Within PBEsol+SOC, tetragonal Fe2ZnAl [P4/mmm, #123] (remark: other calculations of this phase find no net moment) is found to have a total magnetic moment of 4.17 μB/formula unit. Ru-1212 (Sr2EuCu2RuO8) [P4/mmm, #123] was studied in r2SCAN meta-GGA, where its total magnetic moment equals 0.00 μB/formula unit. pyrite-type silicon diphosphide [Pa-3, #205] was studied in r2SCAN meta-GGA, where its magnetic moment equals 0.00 μB per formula unit. Within r2SCAN meta-GGA, cubic YMoF6 [Fm-3m, #225] is found to have a magnetic moment per formula unit of 0.00 μB. tetragonal Li5Ni13O18 [I4_1/amd, #141] was studied in r2SCAN+U (remark: the magnetic order is undecided), where its magnetic moment equals 7.74 μB per formula unit. Within r2SCAN+rVV10, cubic Ti3GaO [Pm-3m, #221] (remark: the magnetic order is undecided) is found to have a magnetic moment per formula unit of 2.8 μB. Within r2SCAN meta-GGA, triclinic BaY2Mg2C3 [P1, #1] is found to have a magnetic moment of 0.00 μB/formula unit. Within r2SCAN meta-GGA, monoclinic trivanadium heptaoxide [C2/m, #12] (remark: the magnetic order is undecided) is found to have a net magnetic moment of 1.0 μB per formula unit.